Compound  Symmetry  Case  Theory  Remark  Result
tetragonal MnPt₈  I4/mmm  +2.25% shear strain between [100] and [001]  HISS  -  density of states within about 0.2 eV of the Fermi level 0.409 states/eV per atom; spin polarisation near the Fermi level -16.29 %; largest spin moment on one atom 4.383 μB
monoclinic Ag₂CuNiO₄  P2/m  +1% biaxial strain in the (001) plane  DFT-r2SCAN  doubtful  density of states within about 0.2 eV of the Fermi level 0.290 states/eV per atom; spin polarisation near the Fermi level 5.88 %; energy relative to the unstrained cell 1.717 meV/atom
orthorhombic AgIn₄Pd₂Sr  Immm  -  optB86b-vdW  -  density of states within about 0.2 eV of the Fermi level 0.397 states/eV per atom
tetragonal CoNi₃Si₄Y₂  P4̄m2  +1.5% biaxial strain in the (100) plane  DFT-PBEsol  -  density of states within about 0.2 eV of the Fermi level 0.532 states/eV per atom; spin polarisation near the Fermi level 5.27 %; largest spin moment on one atom 0.415 μB; energy relative to the unstrained cell 5.835 meV/atom; mean in-plane stress, positive in tension 4.259 GPa
orthorhombic BCo  Cmcm  -  DFT-r2SCAN  -  density of states within about 0.2 eV of the Fermi level 0.323 states/eV per atom; mean Fermi velocity 3.318 10⁵ m/s
hexagonal NTi₂Zn  P6₃/mmc  -1.2% uniaxial strain along [1-100]  DFT-r2SCAN  -  density of states within about 0.2 eV of the Fermi level 0.516 states/eV per atom; energy relative to the unstrained cell 1.794 meV/atom; uniaxial stress, positive in tension -3.433 GPa
cubic Ag₃Li  Pm3̄m  on the lattice of PtAg3  OFR2  doubtful  density of states within about 0.2 eV of the Fermi level 0.334 states/eV per atom; mean Fermi velocity 9.510 10⁵ m/s
orthorhombic BMg₂Pt₄  Cmmm  -3% biaxial strain in the (001) plane  DFT-PBEsol  -  density of states within about 0.2 eV of the Fermi level 0.298 states/eV per atom; energy relative to the unstrained cell 34.19 meV/atom; mean in-plane stress, positive in tension -13.15 GPa
hexagonal STeV  P6̄m2  -  LDA (VWN)  -  density of states within about 0.2 eV of the Fermi level 1.029 states/eV per atom; spin polarisation near the Fermi level -10.23 %; largest spin moment on one atom 0.532 μB
trigonal AgPdS₄V₂  P3̄m1  -  TM  -  density of states within about 0.2 eV of the Fermi level 0.410 states/eV per atom
CuIn5  P4/mmm  -4.5% biaxial strain in the (100) plane, other dimensions held  DFT-r2SCAN  -  density of states within about 0.2 eV of the Fermi level 0.417 states/eV per atom; energy relative to the unstrained cell 34.00 meV/atom; mean in-plane stress, positive in tension -6.154 GPa
Ir₂Mg₆Rh  -  film with its surfaces parallel to the (0001) planes, about 8 Å thick (on the ordered crystal's own axes), with Ag for the outermost Mg  optB88-vdW  -  density of states within about 0.2 eV of the Fermi level 0.557 states/eV per atom
TiNi5  C2/m  -  DFT-PBEsol  -  density of states within about 0.2 eV of the Fermi level 1.050 states/eV per atom
tetragonal Co₄NbTi₅  P4/mmm  at 9 GPa  PBEsol+SOC  -  density of states within about 0.2 eV of the Fermi level 1.200 states/eV per atom; largest spin moment on one atom 0.010 μB
(101̄0)-oriented rhombohedral AlGa₂Ni₄Y surface  R3̄m  4.6 Å film  DFT-r2SCAN  -  density of states within about 0.2 eV of the Fermi level 0.653 states/eV per atom
orthorhombic AlIn₃N₂Sb₂  Pmm2  -  HSE03  -  density of states within about 0.2 eV of the Fermi level 0.230 states/eV per atom
blue gold (AuIn₂)  -  -1.5% uniaxial strain along [111]  WC  -  density of states within about 0.2 eV of the Fermi level 0.347 states/eV per atom; mean Fermi velocity 11.39 10⁵ m/s
tetragonal GaPu  I4/mmm  -  rMS-RPBEl  -  density of states within about 0.2 eV of the Fermi level 2.181 states/eV per atom; spin polarisation near the Fermi level 78.53 %; largest spin moment on one atom 5.324 μB
monoclinic NbSe₄Zr  P2/m  -  DFT-r2SCAN  -  density of states within about 0.2 eV of the Fermi level 0.428 states/eV per atom
Be5Ti  P6/mmm  on the lattice of Be5Hf  LDA+SOC  -  density of states within about 0.2 eV of the Fermi level 0.348 states/eV per atom
tetragonal Ni₃Se₄V  P4̄2m  -  WC  -  density of states within about 0.2 eV of the Fermi level 1.026 states/eV per atom
tetragonal AlLa₂Y  P4mm  -  DFT-r2SCAN  -  density of states within about 0.2 eV of the Fermi level 1.036 states/eV per atom; mean Fermi velocity 2.906 10⁵ m/s; Drude plasma energy (mean over directions) 3.507 eV; Drude plasma energy (in the basal plane) 3.814 eV; Drude plasma energy (along c) 2.791 eV; resistivity times mean free path, ρλ (mean over directions) 15.96 10⁻¹⁶ Ω m²
tetragonal FeNi₄Pt₄  I4/mmm  -  mBEEF  -  density of states within about 0.2 eV of the Fermi level 0.600 states/eV per atom; spin polarisation near the Fermi level -45.36 %; largest spin moment on one atom 3.336 μB
trigonal AlHfSi  P3₂12  -  rSCAN  -  density of states within about 0.2 eV of the Fermi level 0.679 states/eV per atom
tetragonal Cu₂PS₄  I4̄2m  -1.2% biaxial strain in the (001) plane  r2SCAN+D3(BJ)-ATM  -  density of states within about 0.2 eV of the Fermi level 0.856 states/eV per atom; energy relative to the unstrained cell 0.339 meV/atom; mean in-plane stress, positive in tension -0.268 GPa
tetragonal AuNiSn  I4/mmm  +1.5% uniaxial strain along [100]  rev-vdW-DF2  -  density of states within about 0.2 eV of the Fermi level 0.672 states/eV per atom
LaPdZnGe2  I-4m2  -  MS2  -  density of states within about 0.2 eV of the Fermi level 0.248 states/eV per atom
orthorhombic As₂La₃P  Immm  -  r2SCAN+SOC  -  density of states within about 0.2 eV of the Fermi level 0.037 states/eV per atom
orthorhombic Ir₂Mn  Cmmm  +1.2% uniaxial strain along [010]  DFT-HSE06  -  density of states within about 0.2 eV of the Fermi level 0.700 states/eV per atom; spin polarisation near the Fermi level 28.89 %; largest spin moment on one atom 4.078 μB; energy relative to the unstrained cell 1.457 meV/atom; uniaxial stress, positive in tension 2.800 GPa
hexagonal Al₂BaSn₃  P6/mmm  on the lattice of BaGa2Sn3  HISS+SOC  doubtful: the k-mesh, or the interpolation on it, may be too coarse  density of states within about 0.2 eV of the Fermi level 0.330 states/eV per atom
omega-phase Ti  -  -  DFT-r2SCAN  -  density of states within about 0.2 eV of the Fermi level 0.839 states/eV per atom; mean Fermi velocity 2.239 10⁵ m/s
Nb4Mo  I4/m  -  HSEsol  -  density of states within about 0.2 eV of the Fermi level 1.011 states/eV per atom